Simulation summary

When InScN2 [P3m1] is calculated with PET-OMat-S (machine-learned potential), the conventional cell volume is 61.14 Å³ and the number of formula units Z is 1. When MgZn4Se3Te2 [R3m] is calculated with DFT-HSE06, the unit cell volume (hexagonal axes) is 785.1 Å³, the number of formula units Z is 3 and the volume per atom is 26.17 Å³. We ran DFT-r2SCAN on Y3Ni2Au [P4/mmm] and found that its volume of the unit cell is 122.8 Å³ and its number of formula units Z is 1. We ran DFT-r2SCAN on Hf2Ti2In2AlGa [Pmm2] and found that its unit cell volume is 297.4 Å³ and its number of atoms in the cell is 16. We ran r²SCAN+rVV10 on BeSc(SH)3S [P1] and found that its cell volume V (Z = 1) is 145.1 Å³ and its volume per atom is 16.12 Å³. When SrMoO2S [P4/mmm] is calculated with MACE-MPA-0 (machine-learned potential), the cell volume is 86.06 Å³, the number of formula units Z is 1 and the volume per atom is 17.21 Å³. When C12H30CdI10N6O6 [P-1] is calculated with r²SCAN+rVV10, the conventional cell volume is 941.2 Å³, the number of formula units Z is 1 and the volume per atom is 14.48 Å³. We ran PET-OMAD-S (machine-learned potential) on TiNbCuAl3 [R3m] and found that its volume of the unit cell (hexagonal axes, 18 atoms) is 267.3 Å³. When RbSrCl3 [Pnma] is calculated with DFT-r2SCAN, the volume of the conventional unit cell is 670.8 Å³ and the number of formula units Z is 4. We ran mBEEF on PtNi3Si2 [P4mm] and found that its unit cell volume is 70.53 Å³ and its number of formula units Z is 1. When B4As3P [Pmn2_1] is calculated with DFT-r2SCAN, the cell volume is 210.2 Å³ and the number of formula units Z is 2. When Hg3(HF2)F [C2/m] is calculated with r²SCAN+D4, the cell volume V (Z = 2) is 230.4 Å³. We ran GFN1-xTB (tight binding) on Ge4Si [I-4m2] and found that its unit cell volume is 477.0 Å³, its number of formula units Z is 4 and its volume per atom is 23.85 Å³. When zabuyelite (lithium carbonate) [C2/c] is calculated with PET-MAD (a learned potential that was trained on r²SCAN), at its own relaxed structure and not DFT's, the cell volume V is 231.4 Å³ and the number of atoms in the cell is 24. When GaHfNBr [Pmmn] is calculated with r²SCAN+rVV10, the volume of the unit cell (8 atoms) is 189.1 Å³. We ran DFT-HSE06 on NaAgCdS2 [P3m1] and found that its cell volume V is 110.6 Å³ and its number of atoms in the cell is 5. When TlInBi2 [Pmma] is calculated with DFT-PBEsol, the conventional cell volume (8 atoms) is 234.0 Å³. We ran r²SCAN-L on WB2 [R-3m] and found that its unit cell volume (hexagonal axes) is 86.40 Å³ and its number of formula units Z is 3. We ran HSE06+D3 on Sb2Te2S [R-3m] and found that its conventional cell volume (hexagonal axes) is 413.2 Å³ and its number of formula units Z is 3. When Y3Ni2Al9 [Immm] is calculated with DFT-r2SCAN, the cell volume is 503.4 Å³ and the number of atoms in the cell is 28. We ran revPBE on BaZrIn6 [P4/mmm] and found that its unit cell volume is 222.9 Å³ and its number of formula units Z is 1. When Be4MgSe4Te [Imm2] is calculated with DFT-PBEsol, the cell volume V (20 atoms) is 391.0 Å³. When MgAg2SiTe2S2 [C2] is calculated with DFT-r2SCAN, the unit-cell volume is 415.4 Å³ and the number of atoms in the cell is 16. We ran DFT-r2SCAN on Mo2Si3As [P4mm] and found that its unit-cell volume is 83.76 Å³ and its number of atoms in the cell is 6. When K2IBr3 [C2/m] is calculated with DFT-PBEsol (remark: doubtful), the cell volume (12 atoms) is 491.8 Å³ and the volume per atom is 40.98 Å³. We ran MACE-MPA-0+D3(BJ) (machine-learned potential) on W3S4Se2 [Cm] and found that its unit cell volume (18 atoms) is 331.6 Å³. We ran SevenNet-l3i5 (machine-learned potential) on BeHg4Se3Te2 [Imm2] and found that its cell volume V is 601.7 Å³ and its number of atoms in the cell is 20. We ran DFT-r2SCAN on Sc2Mg2Ni3 [R-3m] and found that its cell volume V (hexagonal axes, 21 atoms) is 346.1 Å³ and its volume per atom is 16.48 Å³. We ran DFT-PBEsol on MnFe11Co4Pd2Ni2 [I4mm] and found that its unit-cell volume is 458.2 Å³, its number of atoms in the cell is 40 and its volume per atom is 11.46 Å³. When Ag4Hg5Al [P4/mmm] is calculated with MACE-MPA-0 (machine-learned potential), the conventional cell volume (Z = 1) is 204.4 Å³. We ran PET-OMat-S (machine-learned potential) on FePt2 [P-3m1] and found that its volume of the conventional unit cell is 43.87 Å³, its number of formula units Z is 1 and its volume per atom is 14.62 Å³. We ran DFT-r2SCAN on Ba7Ru8O32 [P1] and found that its unit cell volume (Z = 1) is 826.3 Å³ and its volume per atom is 17.58 Å³.